Simulation summary

formula & space group & functional & unit cell volume (12 atoms) [Å³] \\
\hline
orthorhombic AlAu$_2$ & Pnma & r2SCAN meta-GGA & 197.6 \\